First-principles data

We ran DFT-r2SCAN on Ir$_2$PtCu$_2$Al$_3$ [Cmm2] and found that its volume is 13.5 Å³ per atom.
We ran r2SCAN+rVV10 with HSE06 band edges on interstitial H in BaBi2O4 [C2/m] and found that its transition level above valence band (+1/-1) is 3.16 eV and its transition level below conduction band (+1/-1) is 0.56 eV.
When Sr2ZnAs2 [Cmc21] is calculated with r2SCAN with spin–orbit coupling (remark: The undoped crystal's own electrons and holes change the coefficient by 10 μV/K or more up to 10¹⁸ per cm³ at 900 K, and the second set's often at heavier doping and lower temperature too. Those values hang on the gap, and on giving electrons and holes the same relaxation time. r2SCAN usually makes a gap too narrow. HSE06 gives these bands a gap of 1.12 eV), the undoped conductivity over relaxation time (a, 600 K) is 0.00080 ×10¹⁸ per Ω m s, the undoped conductivity over relaxation time (a, 900 K) is 0.027 ×10¹⁸ per Ω m s, the undoped conductivity over relaxation time (b, 600 K) is 0.00051 ×10¹⁸ per Ω m s, the undoped conductivity over relaxation time (b, 900 K) is 0.013 ×10¹⁸ per Ω m s, the undoped conductivity over relaxation time (c, 600 K) is 0.00059 ×10¹⁸ per Ω m s and the undoped conductivity over relaxation time (c, 900 K) is 0.018 ×10¹⁸ per Ω m s.
When the Ba$_3$PbBr$_4$F$_4$(110) surface [P4mm] is calculated with HSE06, as a correction to r2SCAN+rVV10 (remark: a learned potential puts a cut that couldn't be used 0.26 J/m² lower; the crystal distorts in a learned potential), the surface ionisation energy by HSE06 is 7.16 eV and the surface electron affinity by HSE06 at the most stable face is 2.20 eV.